Computed values

1. Gd2GeO5 in C2/c: r2SCAN meta-GGA me* at 19° from the (100) plane normal 0.53 m_0, electron effective mass along [010] 0.58 m_0, electron effective mass along a direction 19° from [001] 0.64 m_0
2. CdZn4Te4S in Imm2, electrons: r2SCAN + SOC (PF/τ)_max (300 K) 1.4 ×10¹⁰ W/(m K² s), (PF/τ)_max (600 K) 5.1 ×10¹⁰ W/(m K² s), (PF/τ)_max (900 K) 11 ×10¹⁰ W/(m K² s)
3. NaHf2VF11 in C2/m: r2SCAN+U shifted to the HSE06 gap index of refraction for c-polarized light (589 nm) 1.48, index of refraction for b-polarized light (589 nm) 1.50, refractive index at 589 nm normal to the bc plane 1.53
4. Sr2Fe2O5 in Pbcm: r2SCAN+U and HSE06 ε(0) 18.3
5. tin telluride (SnTe) in Pnma: r2SCAN+rVV10 vibrational free energy at 50 K 14 meV per atom, vibrational free energy at 100 K 4 meV per atom, vibrational free energy at 200 K -30 meV per atom, vibrational free energy at 298 K -76 meV per atom, vibrational free energy at 600 K -263 meV per atom, vibrational free energy at 1000 K -570 meV per atom
6. USeTe in Pnma, (1 1 0) surface, slab thickness = 7.3 Å: vdW-DF2 (remark: doubtful: it includes the strain energy of another functional's geometry) E_surf 0.30 J m⁻²
7. ordered BaAu3Si0.5Ge0.5 in P4mm, at 8 GPa: r2SCAN meta-GGA mean atomic volume 21.2 A^3/atom
8. junction between MgSe0.5S0.5 and CdS, (001) orientation, at the in-plane lattice constant of InP: HSE06 + SOC conduction band discontinuity ΔEc (positive if higher in CdS) -1.330 eV, valence band discontinuity ΔEv (positive if higher in MgSe0.5S0.5) -0.367 eV, theoretical band gap of MgSe0.5S0.5 3.788 eV, theoretical band gap of CdS 2.092 eV